r2SCAN meta-GGA gives LaBO3 (space group #221) a unit cell volume of 46.90 Å³, a number of atoms in the cell of 5 and a volume per atom of 9.380 Å³.
r2SCAN meta-GGA predicts that Ti2GaNaO2 (space group #164) has a unit cell volume (Z = 1) of 74.46 Å³.
MACE-MPA-0 (machine-learned potential) predicts that VWSe4 (space group Cmmm) has a cell volume of 260.4 Å³ and a number of atoms in the cell of 12.
MS-B86bl predicts that SnAuPd4 (space group #5) has a volume of the unit cell (12 atoms) of 190.9 Å³.
PET-MAD-S 1.6 (machine-learned potential) predicts that ScNbO4 (space group P-4m2) has a volume of the conventional unit cell of 63.23 Å³ and a number of atoms in the cell of 6.
PET-OMAD-S (machine-learned potential) predicts that Zn2BVAs4 (space group I-4) has a cell volume (Z = 2) of 311.5 Å³.
HSE06 hybrid DFT gives SnTiPb2O6 (space group #123) a cell volume V of 127.9 Å³ and a number of formula units Z of 1.
mBEEF gives MoNb2O8 (space group #8) a cell volume of 310.5 Å³, a number of formula units Z of 2 and a volume per atom of 14.11 Å³.